Calculated properties

| Crystal | Space group | Functional | Unit cell volume [Å³] | Number of formula units Z |
|---|---|---|---|---|
| orthorhombic YCo₄Al | Cmmm | DFT (r2SCAN) | 174.8 | 2 |